Simulation summary

Formula; Symmetry; System; Theory; Remark; Result; lab value
AuCsTe2Se; C2/c; -; r2SCAN meta-GGA; -; "lattice constant a 6.957 Å; b lattice parameter 13.65 Å; lattice parameter c 8.273 Å"; -
ZnNaSH; R-3m; -; r2SCAN meta-GGA; -; "lattice constant a 3.776 Å; lattice parameter c 32.09 Å; D_calc 3.054 g/cm³; average nearest-neighbour interatomic distance 2.055 Å"; -
Mo3Ni2O8; P6_3mc; In replacing Ni (InNi) (6-fold site), 1 in every 4 substituted; r2SCAN meta-GGA; doubtful: the cells may differ in a second way, such as a distortion that only some of them made, so their differences needn't come from the stated change; "lattice constant a 5.733 Å; lattice parameter c 10.36 Å; average distance from the impurity site to the 6 nearest atoms 2.204 Å; per-atom volume change ΔV/V0 4.791 %"; -
Dy2O3 (dysprosium oxide); Ia-3; -; vdW-DF-cx; -; lattice constant a 10.574 Å; a = 10.63 Å (D5_3 (bixbyite type))
AgPdBr6; C2/m; under biaxial strain of +1% in the (001) plane; r2SCAN+D3(BJ); -; "lattice constant a 6.636 Å; b lattice parameter 10.85 Å; lattice parameter c 6.676 Å; D_calc 4.979 g/cm³; average nearest-neighbour interatomic distance 2.513 Å; shortest Pd–neighbor distance in the first coordination shell 2.493 Å"; -
InAlBP3; P3m1; -; HSE06 hybrid DFT; -; "lattice constant a 3.739 Å; lattice parameter c 9.451 Å; D_calc 3.563 g/cm³; average nearest-neighbour interatomic distance 2.211 Å; separation of the closest pair of atoms 1.964 Å"; -
AuPd7; Fm-3m; Co replacing Pd (CoPd) (next to 2 Au and 10 Pd), doped with 3.57% cobalt; r2SCAN meta-GGA; -; "lattice constant a 7.862 Å; average distance from the impurity site to the 12 nearest atoms 2.743 Å; per-atom volume change ΔV/V0 -0.431 %"; -
HfGe3Si2N8; R3m; -; r2SCAN meta-GGA; -; "lattice constant a 5.839 Å; lattice parameter c 14.19 Å"; -
Ta2ZrN; P4/nmm; -; r2SCAN meta-GGA; -; "lattice constant a 3.325 Å; lattice parameter c 11.16 Å; D_calc 12.57 g/cm³; average nearest-neighbour interatomic distance 2.308 Å; average nearest-neighbor distance for tantalum atoms 2.455 Å"; -
BaCa3O4; Cmmm; at 4.5 GPa; HSE06 hybrid DFT; -; "lattice constant a 7.019 Å; b lattice parameter 9.888 Å; lattice parameter c 3.477 Å; D_calc 4.425 g/cm³; average nearest-neighbour interatomic distance 2.420 Å; shortest O–neighbor distance in the first coordination shell 2.365 Å"; -
LaZnSbS; R-3m; Te substituting for Sb, 1 in 8; r2SCAN meta-GGA; -; "lattice constant a 4.643 Å; lattice parameter c 34.90 Å; average distance from the impurity site to the 4 nearest atoms 2.946 Å; per-atom volume change ΔV/V0 0.547 %"; -
Ga5P3Se3; Pm; I replacing Se (ISe) (3-fold site), 1 in every 9 substituted; r2SCAN meta-GGA; -; "lattice constant a 3.892 Å; b lattice parameter 11.65 Å; lattice parameter c 5.561 Å; average distance from the impurity site to the 3 nearest atoms 2.779 Å; per-atom volume change ΔV/V0 2.385 %"; -
defect chalcopyrite In2HgTe4; -; -; B3LYP; -; "lattice constant a 6.528 Å; lattice parameter c 12.852 Å"; a = 6.21 Å (tetragonal, chalcopyrite type)
WTeO6; P6/mmm; -; r2SCAN meta-GGA; -; "lattice constant a 7.317 Å; lattice parameter c 7.566 Å; D_calc 5.787 g/cm³; average nearest-neighbour interatomic distance 1.895 Å; shortest O–neighbor distance in the first coordination shell 1.884 Å; distance from oxygen to the furthest atom in its first coordination sphere 1.920 Å"; -
NiRuMo2; P4/mmm; -; r2SCAN meta-GGA; -; "lattice constant a 3.795 Å; lattice parameter c 3.821 Å; D_calc 10.61 g/cm³; average nearest-neighbour interatomic distance 2.683 Å"; -
Cu8Al3; C2/m; -; r2SCAN meta-GGA; -; "lattice constant a 8.255 Å; b lattice parameter 3.560 Å; lattice parameter c 9.401 Å; D_calc 7.329 g/cm³; average nearest-neighbour interatomic distance 2.550 Å; β angle of the conventional unit cell 104.8 deg"; -